{"formula": "Mg₂HgCdS₄", "sg": "#121", "xc": "r2SCAN", "integrated molar absorption coefficient of the strongest IR line [km/mol per formula unit]": 881, "volume-normalized sum of all IR mode intensities [km/mol per Å³]": 14.36, "ratio of strongest-line to total infrared intensity (I_max/I_tot) [%]": 32, "frequency of the highest optical mode at q = 0 neglecting LO–TO splitting [1/cm]": 343}